First-principles data

| Compound | Symmetry | Functional | Result |
|---|---|---|---|
| In₄As₃N | No. 215 | GFN1-xTB (tight binding) | unit cell volume 196.8 Å³; number of atoms in the cell 8; volume per atom 24.61 Å³ |
| 4H-SnS₂ | No. 186 | r²SCAN+rVV10 | unit cell volume (6 atoms) 138.4 Å³ |